First-principles data

Formula  Space group  Functional  Remark  Result
zinc-blende GaAs  F-43m  revPBE  -  unit cell volume 195.7 Å³; number of formula units Z 4
YAuC2  Amm2  DFT-r2SCAN  -  cell volume V 118.2 Å³; number of formula units Z 2; volume per atom 14.77 Å³
KZnGa3P4  P3m1  DFT-PBEsol  -  unit cell volume (9 atoms) 190.0 Å³
WRuIrCu  No. 47  DFT-HSE06  -  volume of the conventional unit cell 54.87 Å³; number of atoms in the cell 4; volume per atom 13.72 Å³
HfLi<sub>4</sub>Zn  No. 216  SOGGA  -  unit-cell volume 370.5 Å³; number of formula units Z 4
Y<sub>4</sub>BiSb<sub>3</sub>  No. 65  PET-OMat-S (machine-learned potential)  -  unit cell volume (16 atoms) 485.8 Å³
BaSrCu<sub>3</sub>O<sub>5</sub>  No. 38  DFT-PBEsol  -  volume of the conventional unit cell 277.7 Å³; number of atoms in the cell 20
TiReSn<sub>2</sub>S<sub>8</sub>  No. 12  DFT-HSE06  -  cell volume (24 atoms) 531.0 Å³
Cs<sub>2</sub>Te<sub>2</sub>  No. 71  r2SCAN+rVV10  -  volume of the conventional unit cell (Z = 2) 432.6 Å³
WNbZrSnS8  P-1  SG4  -  unit cell volume 255.2 Å³; number of atoms in the cell 12
Zr<sub>6</sub>Ti<sub>4</sub>ZnAg  No. 139  HISS  -  unit cell volume 485.0 Å³; number of atoms in the cell 24; volume per atom 20.21 Å³
Ba<sub>2</sub>CuPdF<sub>2</sub>  No. 160  DFT-r2SCAN  -  cell volume V (hexagonal axes, 18 atoms) 407.9 Å³; volume per atom 22.66 Å³
thallium(I) hexafluoroantimonate (TlSbF<sub>6</sub>)  No. 148  DFT (LDA)  -  conventional cell volume (hexagonal axes, 24 atoms) 351.2 Å³
Ba<sub>2</sub>GaSnAs  No. 11  DFT-r2SCAN  -  cell volume 361.5 Å³; number of atoms in the cell 10; volume per atom 36.15 Å³
HfTaAg  No. 129  DFT-r2SCAN  -  cell volume V 112.9 Å³; number of formula units Z 2
Fe<sub>2</sub>RuAl<sub>3</sub>  No. 123  DFT-PBEsol  doubtful: it relaxed to a cell whose proportions differ from the given one's by over 8%  conventional cell volume 72.78 Å³; number of atoms in the cell 6